First-principles data

We ran DFT (r2SCAN) on Ir(Pt) in Cr3Si-type PtTi3 (doped with 12.5% iridium) and found that its electronic DOS in a window of about ±0.4 eV centered on the Fermi energy is 1.173 states/eV per atom.
We ran BEEF-vdW on ZnPdLa (Pnma) (uniaxial strain ε = -1% along [001]) and found that its electronic DOS in a window of about ±0.4 eV centered on the Fermi energy is 0.698 states/eV per atom.